Calculated properties

Q: What does PBEsol+DMFT give for Co2Fe in No. 11?
A: The Sommerfeld parameter γ is 26.442 mJ/(mol K²).

Task: estimate the PBEsol+DMFT result for a (100)-oriented Pt5Ti surface in No. 65 (3.9 Å thick film).
Answer: Sommerfeld parameter γ 9.696 mJ/(mol K²)